Calculated properties

MnHfF6 (R-3), at 300 K by r2SCAN+U => cutoff frequency for 50% of the phonon heat transport 54 1/cm, cutoff frequency for 90% of the phonon heat transport 210 1/cm
intermetallic Ag₂Au₄In (Cm) by PBEsol => volume per atom 17.4 Å³ per atom
Ti3SnC2 MAX phase (P63/mmc) by PBEsol + spin-orbit coupling => superconducting critical temperature Tc at μ* = 0.10 0.00 K, superconducting critical temperature Tc at μ* = 0.16 0.00 K
LaMgCuGa2 (I-4m2) by r2SCAN => enthalpy of formation -0.46 eV atom⁻¹
Mg₂VN₃ (magnesium vanadium nitride) (Cmc2₁), O substitutional on N, 8b site (0.15, 0.18, 0.58) by r2SCAN with HSE06 band edges (remark: further charges may be stable) => number of unpaired spins in charge state +1 0.00, number of unpaired spins in charge state 0 1
Bi₃Gd₃Ca₂TeO₁₃ (C2/m) by HSE06 => theoretical Eg (direct) 2.43 eV, D_calc 6.29 g/cm^3, decomposition energy (negative if stable) 55 meV/atom
Zn3P2S8 (P-4n2) by r2SCAN (remark: signs depend on the cell's orientation) => second-order nonlinear coefficient d31 16.3 pm/V
hexagonal Mg(101̄0) on a trigonal BaSb₂O₆(101̄1) substrate by r2SCAN+rVV10 with HSE06 band edges (remark: this method failed a lab check: a barrier's change between two metals on one substrate) => n-type barrier height 0.215 eV, p-type barrier height 4.65 eV
BaAgS₂O₈ (C2/m) by HSE06 => maximum absolute local magnetic moment on Ag (atomic-sphere integration) 0.57 Bohr magnetons
Al₂Ir₂FeMnHf₂ (P4̄m2) by r2SCAN => theoretical Eg (with SOC) 0.00 eV
FeCoB₂ (iron cobalt boride) (Pmn2₁) by r2SCAN => volume dependence of the magnetic moment, ∂ln m/∂ln V 2.83, bulk modulus (K) 260 GPa
Ni₅AsTe₂ (I4/mmm), sheet, 2-layer-thick film by r2SCAN+rVV10 => DOS near EF (about ±0.2 eV) 0.683 states/eV per atom
WMg₆N₈Se (Pm) by r2SCAN => D_calc 4.32 g/cm^3, decomposition energy (negative if stable) 148 meV/atom, cohesive energy per atom 4.46 eV atom⁻¹
strontium borophosphate (P3₁21), at 300 kelvin by r2SCAN => κ_lat (a axis) 0.95 W m-1 K-1, b-axis lattice thermal conductivity 0.95 W m-1 K-1, lattice thermal conductivity along the c axis 3.4 W m-1 K-1
manganese(III) sulphate (R3̄), at 300 kelvin by r2SCAN+U => frequency at 50% cumulative lattice thermal conductivity for 100 nm grains 54 1/cm, frequency at 90% cumulative lattice thermal conductivity for 100 nm grains 209 1/cm
ordered CuGa₂S₃I₀.₅Br₀.₅ (P1), external pressure of 6 GPa by r2SCAN (remark: doubtful) => CBM effective mass 0.30 m_e
LaFeC₂ (lanthanum iron carbide) (Cc) by r2SCAN => plasma energy ħω_p 0.47 eV, rms band velocity at the Fermi level 1.75 ×10⁵ m/s, bulk resistivity × electron mean free path 419 ×10⁻¹⁶ Ω m², minimum unscreened plasma frequency 0.41 eV, ωp,max 0.50 eV, best-axis ρλ 367 ×10⁻¹⁶ Ω m²
BiNiSe (P213) by r2SCAN => L* (CIELAB colour) 77, CIELAB a* (+ red, − green) 0.00, b* value -3, CIELAB chroma C* 3
β-Al₀.₇₅In₀.₂₅GaO₃/β-AlGaO₃ heterojunction, (001) orientation, at the in-plane lattice constant of β-Ga₂O₃ by a dielectric-dependent hybrid + spin-orbit coupling (remark: this method failed a lab check: barrier for holes) => valence-band offset (β-Al₀.₇₅In₀.₂₅GaO₃ minus β-AlGaO₃) 0.064 eV
Ti4Ir7Si6 (Im-3m), Ta substituting for Ti, 1 in 8 by LDA (remark: doubtful: it includes the strain energy of another functional's geometry) => substitutional energy 1.34 eV
amorphous Sn₁₄Te₈₆ by r2SCAN with HSE06's shift (remark: a learned potential made the glass) => refractive index at 1550 nm 5.285
SrYO (strontium yttrium oxide) (C2/m), (001) facet, slab thickness = 7.8 Å by HISS (remark: doubtful: it includes the strain energy of another functional's geometry) => γ_surf 0.63 J/m^2
ordered SrMg₀.₅Zn₁.₅ (Imm2) by r2SCAN => volume-normalised absorption cross-section of a small spherical particle in water over 400–700 nm 44 μm²/μm³, volume-normalised absorption cross-section of a small spherical particle in water over 700–1350 nm 4.9 μm²/μm³
intermetallic AgAu (Pmma), (1,1) superlattice by EAM (force field) => modulus of rigidity (Hill average) 33.39 GPa, Young's modulus (Voigt–Reuss–Hill average) 92.39 GPa, Poisson's ratio (Voigt–Reuss–Hill average) 0.384, longitudinal acoustic velocity (polycrystalline average) 3.431 km s⁻¹, transverse acoustic velocity vT in polycrystalline form 1.491 km s⁻¹, Debye temperature from elastic wave velocities 195.6 K